With a dielectric-dependent hybrid+SOC, we obtain for the PbHf0.5Ti0.5O3–Ba0.5Sr0.5HfO3 heterointerface, coherently strained to (001)-oriented Ba0.5Sr0.5HfO3 a hole barrier from the first layer into the second of 1.293 eV, a calculated first layer's gap of 3.093 eV and a calculated second layer's gap of 6.000 eV.